DFT (PBEsol) predicts that tetragonal Cs5AgCl4 (I4/mmm, tetragonal) has a ΔHf of -1.56 eV per atom. HSE06 hybrid DFT gives a Cr substitutional on Al (CrAl) in a-Al0.25Hf0.125O0.625 (site average) (remark: this method missed its lab check; a learned potential made the glass) an Et − EV, vertical transition +2 → +1 of 2.48 eV, an EC − Et, vertical transition +2 → +1 of 3.25 eV, an Et − EV, vertical transition +1 → 0 of 3.68 eV and an EC − Et, vertical transition +1 → 0 of 2.05 eV. r2SCAN+rVV10 gives cubic K2Sn2S3 (I2_13, cubic) an energy offset between the first and second valence bands of 1.32 eV. derived from diffusion Monte Carlo on cohesion (with LDA's fixed nodes) and from the RPA on formation and cohesion (on r2SCAN's orbitals) predicts that tetragonal LiBSe2 (I-42d, tetragonal) has a RPA underbinding in the cohesive energy of 0.24 eV per atom. r2SCAN+rVV10 predicts that trigonal SrSb2O6 (10-12)/monoclinic YTaO4 (001) has a W_sep of 1.42 J/m^2, a shortest interfacial contact distance of 1.89 Å and an interface dipole of -0.82 eV. r2SCAN meta-GGA gives PdZr2S4 (Fd-3m) an electronic density of states at the Fermi level N(EF) of 0.13 per eV per atom. r2SCAN meta-GGA gives D03 Fe3Co an unscreened intraband plasma energy of 6.42 eV, a lowest plasmon energy of 7.05 eV, a plasmonic quality factor −ε1/ε2 at 633 nm of 0.09, a solar-weighted absorptance of an optically thick sample of 38 %, a visible light transmittance of a 10 nm film of 21 % and a mean imaginary dielectric constant ε₂ due to interband transitions at wavelengths of 800 to 2500 nm of 24. r2SCAN+rVV10 gives Cd3CrO6 (P-1) a ΔHf of -1.50 eV per atom. r2SCAN with HSE06 band edges predicts that O on P's site in Sr3(BO3)P (P63/mmc) has a zero-phonon line (ZPL) for hole capture at q = 0 of 1.70 eV, a lattice relaxation energy for hole capture by the 0 charge state of 0.74 eV, a mean phonon energy ħω for hole capture at q = 0 of 36 meV, a Huang–Rhys factor (lower bound) for hole capture in the 0 charge state of 20.7, a classical barrier ΔEb for non-radiative hole capture in the 0 charge state of 0.31 eV and a luminescence band maximum for radiative capture of a hole by the defect with charge 0 of 0.96 eV. optPBE-vdW predicts that tetragonal MgZnGe2P4 (I-4, tetragonal) (lattice fixed to that of MgCdGe2P4) has a computed smallest direct gap of 0.757 eV. r2SCAN meta-GGA gives orthorhombic ScNbPd2Sn2 (Pmn2_1, orthorhombic) an elastic constant C11 of 206 GPa, an elastic constant C12 of 77.1 GPa, an elastic constant C13 of 96.3 GPa, an elastic constant C22 of 205 GPa, an elastic constant C23 of 94.3 GPa and an elastic constant C33 of 187 GPa. r2SCAN+rVV10 predicts that monoclinic NbTeSe2 (P2/m, monoclinic) has an ε2^inter(3 eV) of 5.6 and an ε2^inter(5 eV) of 7.7.